1. CoLaN3 (#12): r²SCAN magnetic moment 0.00 μB per formula unit
2. LiSr2Ge6 (Cm): r²SCAN total spin moment per formula unit 0.00 μB
3. BiCa6O2Pb (#225): r²SCAN magnetic moment 0.00 μB per formula unit
4. Al3Ge3Y (#148): r²SCAN magnetic moment per formula unit 0.00 μB